Simulation summary

When orthorhombic BaMnSbSe₄ (Pnma) is calculated with r²SCAN, the total magnetic moment is 4.00 μB/formula unit. When KCa8Mn15Sb16 (Cm) is calculated with r2SCAN+rVV10 (remark: the magnetic order is undecided), the total magnetic moment is 5.25 μB/formula unit. We ran r2SCAN+rVV10 on orthorhombic Na₅LaSe₄ (I222) and found that its total magnetic moment is 0.00 μB/formula unit. We ran r2SCAN+U on rhombohedral CaNiTc₂O₆ (R3) and found that its total magnetic moment is 2.0 μB/formula unit. We ran r²SCAN on Pb2Mn3O8 (P213) (remark: the magnetic order is undecided) and found that its total magnetic moment is 0.00 μB/formula unit. We ran r2SCAN+U on trigonal LiCo₂AuO₄ (P3̄m1) and found that its total magnetic moment is 0.00 μB/formula unit. When tetragonal PdZrTe (P4/nmm) is calculated with r²SCAN, the total magnetic moment is 0.00 μB/formula unit. When rhombohedral NiICl (R3m) is calculated with r2SCAN+rVV10, the total magnetic moment is 0.00 μB/formula unit. When distorted inverse spinel lithium copper vanadate is calculated with HSE06 (remark: other calculations of this phase find no net moment), the total magnetic moment is 1.00 μB/formula unit. When monoclinic CuMnS₄ (P2₁/c) is calculated with r²SCAN, the total magnetic moment is 4.1 μB/formula unit. We ran r²SCAN on monoclinic Pb₂Mn₃(HPO₄)₂(PO₄)₂ (P2₁/c) and found that its total magnetic moment is 0.00 μB/formula unit. When tetragonal FeCo₅Li₂ (I4/mmm) is calculated with r²SCAN (remark: another spin order may be lower), the total magnetic moment is 10.89 μB/formula unit. When orthorhombic Ba₂MgSb₂ (Ibam) is calculated with PBE, the total magnetic moment is 0.00 μB/formula unit. We ran r2SCAN+rVV10 on hexagonal La₃N (P6₃/mcm) and found that its total magnetic moment is 1.91 μB/formula unit. We ran r²SCAN on monoclinic RbNaPdO₂ (P2₁/m) and found that its total magnetic moment is 0.00 μB/formula unit. When MnGe(BO3)2 (R-3) is calculated with r2SCAN+U, the total magnetic moment is 0.00 μB/formula unit.